Simulation summary

Crystal, Space group, Functional, Result
PbMgOsO6, P312, r2SCAN, average QTAIM charge of Pb 1.66 e; average QTAIM charge of Mg 1.76 e; average QTAIM charge of Os 2.90 e; average QTAIM charge of O -1.05 e
SrCoPdGe2, I-4m2, r2SCAN + SOC, orbital moment μL of Co with magnetisation parallel to [1 −1 0] 0.076 μ_B